First-principles data

Al2O3 in Pbcn by LDA -> unit-cell volume (20 atoms) 162.5 Å³
MgCd2Zn3Se6 in Cm by HSE06 -> volume of the conventional unit cell 613.7 Å³, number of formula units Z 2